Computed values

O2Ta(11-1) surface (#14), O-terminated, with O and Ta beneath by r²SCAN -> E_vac − EF 3.24 eV
MoVSeTe3 (C2/m), sheet, 1 layer by PBEsol+SOC (remark: doubtful) -> E_vac − EF 5.17 eV
CuGa3Zr2(010) surface (#8) by r²SCAN -> E_vac − EF 4.39 eV
Gd2Ge3Zn6(11-21) surface (#189), Zn-terminated, with Ge beneath by r²SCAN -> E_vac − EF 4.43 eV
B2ErNi2(101) surface (#15), NiB-terminated, with Er beneath by r²SCAN -> E_vac − EF 4.02 eV
Al16Ru7Sc6(111) surface (#225), terminated by 3 Al, with Al beneath by r²SCAN -> E_vac − EF 4.22 eV
BaCuSn2(100) surface (#63) by PBEsol -> E_vac − EF 3.32 eV
DyZn12(100) surface (#139), terminated by a half-occupied layer of Zn, with Zn and 4 Zn beneath by r²SCAN -> E_vac − EF 4.41 eV
fluorite-type PtSn2(100) surface (#225), Pt-terminated, with 2 Sn beneath by r²SCAN -> E_vac − EF 4.60 eV
TiOF (P21/c), (100) surface by PBEsol -> E_vac − EF 3.87 eV
Ag5Au6Sn, slab model of the (010) surface, ~9 Å slab cut parallel to the {11-20} planes of the hexagonal parent structure by rMS-RPBEl -> E_vac − EF 4.27 eV
LaYAg2Sn2 (P3m1), (10-10) surface, ending in La (out of LaY) over AgSn by r²SCAN -> E_vac − EF 2.03 eV
C4ScTa4(110) surface (#87), terminated by a half-occupied layer of Sc, with TaC beneath by r²SCAN -> E_vac − EF 3.02 eV
Ba3Se4I2 (C2/c), (110) surface, ending in I over Se by r²SCAN+rVV10 -> E_vac − EF 5.38 eV
Pr3InO (Pm-3m), (100) surface, ending in PrIn over Pr2O by r²SCAN -> E_vac − EF 2.75 eV
AuInTb(11-21) surface (#189), AuIn-terminated, with Tb beneath by r²SCAN -> E_vac − EF 4.12 eV